Computed values

Q: What does r2SCAN+rVV10 give for amorphous Te-Ge-Se (30 at.% Ge and 13 at.% Se, balance Te) (remark: a learned potential made the glass)?
A: The vibrational entropy at room temperature is 5.56 k_B per atom and the energy of zero-point motion is 21.4 meV/atom.

Q: What does PBEsol+DMFT give for TiCoGe (titanium cobalt germanide) (space group P-62m) (at 5 GPa)?
A: The γ<sub>el</sub> is 8.178 mJ/(mol K²).

Q: What does PBEsol+DMFT give for Mo<sub>4</sub>ZrN<sub>4</sub> (molybdenum zirconium nitride) (space group I4/m)?
A: The γ<sub>el</sub> is 11.430 mJ/(mol K²).

Task: estimate the PBEsol+DMFT result for GdFe<sub>2</sub>B<sub>2</sub> (gadolinium iron boride) (space group I4/mmm).
Answer: γ<sub>el</sub> 24.210 mJ/(mol K²)

Task: estimate the r2SCAN result for amorphous Fe-P-Zr (13 at.% P and 5 at.% Zr, balance Fe) (remark: a learned potential made the glass).
Answer: vibrational entropy at room temperature 3.49 k_B per atom and energy of zero-point motion 38.4 meV/atom

Task: estimate the r2SCAN+U result for InTiF6 (space group P-1).
Answer: C<sub>v</sub>(50 K) 36.8 J/(mol K), C<sub>v</sub>(100 K) 86.4 J/(mol K), C<sub>v</sub>(200 K) 143.2 J/(mol K), C<sub>v</sub>(298 K) 168.0 J/(mol K), C<sub>v</sub>(600 K) 190.4 J/(mol K) and C<sub>v</sub>(1000 K) 196.0 J/(mol K)

Task: estimate the r2SCAN result for AgGa3As2Te2 (space group P-4m2).
Answer: lowest optical phonon frequency at Γ (imaginary shown as negative) 29.22 cm⁻¹, orientation-averaged linear thermal expansion coefficient α<sub>L</sub>(300 K) 7.353 ×10⁻⁶ K⁻¹, mean Gruneisen parameter ⟨γ⟩ (300 K) 0.854, constant-pressure heat capacity (Cp) at room temperature 190.88 J/(mol K) and S(298.15 K) 308.08 J/(mol K)

Task: estimate the r2SCAN result for SrCaLa2Co (space group P4/mmm).
Answer: distance to the convex hull 93 meV/atom, energy of cohesion 3.24 eV/atom, electronic density of states at the Fermi level N(E<sub>F</sub>) 0.80 per eV per atom, γ<sub>bare</sub> 9.40 mJ/(mol K²) and density 4.34 g/cm3

Task: estimate the r2SCAN result for the Ca-Pt-In compound Ca<sub>4</sub>Pt<sub>2</sub>In<sub>5</sub> (space group P2/m).
Answer: distance to the convex hull 116 meV/atom, energy of cohesion 3.55 eV/atom, electronic density of states at the Fermi level N(E<sub>F</sub>) 0.47 per eV per atom, γ<sub>bare</sub> 12.2 mJ/(mol K²), density 6.65 g/cm3 and E<sub>form</sub> (SOC) -0.653 eV/atom

Task: estimate the r2SCAN result for Y2MgAl (space group Fm-3m).
Answer: distance to the convex hull 0.0 meV/atom, energy of cohesion 3.70 eV/atom, electronic density of states at the Fermi level N(E<sub>F</sub>) 0.55 per eV per atom, γ<sub>bare</sub> 5.16 mJ/(mol K²) and density 3.80 g/cm3

Task: estimate the r2SCAN result for the V-Pt-Zn compound VPt<sub>2</sub>Zn (space group I4/mmm).
Answer: distance to the convex hull 53 meV/atom, energy of cohesion 4.98 eV/atom, electronic density of states at the Fermi level N(E<sub>F</sub>) 0.61 per eV per atom, γ<sub>bare</sub> 5.76 mJ/(mol K²), density 14.58 g/cm3 and E<sub>form</sub> (SOC) -0.588 eV/atom

Q: What does r2SCAN, harmonic give for MnGa2 (space group P4/mmm)?
A: The ω<sub>upper</sub>/ω<sub>lower</sub> of the lowest phonon gap (r2SCAN, 1 if none) is 1, the r2SCAN-calculated energy of zero-point motion is 28.7 meV/atom and the vib. entropy (298 K, r2SCAN) is 103.8 J/(mol K).

Q: What does r2SCAN give for the Zn-Ga-Bi compound Zn<sub>2</sub>Ga<sub>2</sub>Bi (space group I4/mmm)?
A: The distance to the convex hull is 137 meV/atom, the energy of cohesion is 2.05 eV/atom, the electronic density of states at the Fermi level N(E<sub>F</sub>) is 0.33 per eV per atom, the γ<sub>bare</sub> is 3.85 mJ/(mol K²), the density is 8.15 g/cm3 and the E<sub>form</sub> (SOC) is 0.127 eV/atom.

Task: estimate the r2SCAN+U, quasi-harmonic to first order, at constant pressure, with the electrons' part, if any result for EuCu<sub>3</sub>O<sub>4</sub> (europium copper oxide) (space group Pm-3n).
Answer: heat capacity at constant pressure at room temperature (r2SCAN+U) 174.4 J/(mol K)

Task: estimate the r2SCAN result for the Mg-Rh-Sn compound Mg<sub>3</sub>Rh<sub>2</sub>Sn<sub>2</sub> (space group R-3m).
Answer: distance to the convex hull 6 meV/atom, energy of cohesion 3.71 eV/atom, electronic density of states at the Fermi level N(E<sub>F</sub>) 0.32 per eV per atom, γ<sub>bare</sub> 5.32 mJ/(mol K²), density 6.62 g/cm3 and E<sub>form</sub> (SOC) -0.487 eV/atom

Task: estimate the PBEsol+DMFT result for the Fe-In compound Fe<sub>2</sub>In<sub>3</sub> (space group P-3m1).
Answer: γ<sub>el</sub> 156.45 mJ/(mol K²)

Q: What does r2SCAN+rVV10, harmonic give for Zn5TeSe4 (space group I-4m2)?
A: The highest frequency in the r²SCAN phonon dispersion is 243 cm⁻¹, the vib. entropy (298 K, r2SCAN) is 369 J/(mol K), the wavenumber of the largest imaginary mode at the r²SCAN level (written as negative, 0 if absent) is 0 cm⁻¹, the square root of the one-axis MSD of tellurium atoms at 0 K calculated with the r²SCAN functional is 0.0385 angstrom, the average vibrational frequency of Te (r2SCAN) is 125 cm⁻¹ and the ⟨F⟩_Te (r²SCAN) is 147 N/m.

Q: What does PBEsol+DMFT give for Ta<sub>2</sub>NbWGe<sub>2</sub>Si<sub>6</sub> (space group I4mm)?
A: The γ<sub>el</sub> is 7.28 mJ/(mol K²).

Q: What does r2SCAN+rVV10 give for NiCoMnSe<sub>3</sub> (nickel cobalt manganese selenide) (space group P2<sub>1</sub>/m)?
A: The distance to the convex hull is 109 meV/atom, the energy of cohesion is 4.01 eV/atom, the electronic density of states at the Fermi level N(E<sub>F</sub>) is 0.37 per eV per atom, the γ<sub>bare</sub> is 5.22 mJ/(mol K²) and the density is 5.96 g/cm3.

Task: estimate the r2SCAN+rVV10 result for Cu<sub>2</sub>ZnSnTe<sub>2</sub>Se<sub>2</sub> (space group C2).
Answer: vibrational contribution to the entropy at 50 K 50.4 J/(mol K), vibrational contribution to the entropy at 100 K 129.6 J/(mol K), vibrational contribution to the entropy at 200 K 244.8 J/(mol K), vibrational contribution to the entropy at 298 K 320.0 J/(mol K), vibrational contribution to the entropy at 600 K 456.0 J/(mol K) and vibrational contribution to the entropy at 1000 K 557.6 J/(mol K)

Task: estimate the r2SCAN+U result for Co(BF<sub>4</sub>)F (space group C2/c).
Answer: C<sub>v</sub>(50 K) 31.5 J/(mol K), C<sub>v</sub>(100 K) 64.4 J/(mol K), C<sub>v</sub>(200 K) 103.6 J/(mol K), C<sub>v</sub>(298 K) 126.0 J/(mol K), C<sub>v</sub>(600 K) 156.1 J/(mol K) and C<sub>v</sub>(1000 K) 167.3 J/(mol K)

Task: estimate the r2SCAN result for Ag12Ga6Al (space group R-3).
Answer: distance to the convex hull 53 meV/atom, energy of cohesion 2.87 eV/atom, electronic density of states at the Fermi level N(E<sub>F</sub>) 0.26 per eV per atom, γ<sub>bare</sub> 11.8 mJ/(mol K²) and density 9.00 g/cm3

Q: What does r2SCAN give for Sc3Ni2PdGa3 (space group P-62m)?
A: The distance to the convex hull is 18 meV/atom, the energy of cohesion is 4.51 eV/atom, the electronic density of states at the Fermi level N(E<sub>F</sub>) is 0.60 per eV per atom, the γ<sub>bare</sub> is 12.69 mJ/(mol K²) and the density is 6.54 g/cm3.

Task: estimate the r2SCAN result for Ni5Si3 (space group C2/c).
Answer: distance to the convex hull 27 meV/atom, energy of cohesion 5.15 eV/atom, electronic density of states at the Fermi level N(E<sub>F</sub>) 0.49 per eV per atom, γ<sub>bare</sub> 9.12 mJ/(mol K²) and density 7.02 g/cm3